compound & space group & method & result \\
\hline
Cu$_2$Te$_2$S & C2/m, #12 & HSE06 & volume of the unit cell (Z = 4) 458.0 Å³ \\
GaAsO$_4$ & C222$_1$, #20 & LDA & volume of the unit cell 326.1 Å³; number of formula units Z 4 \\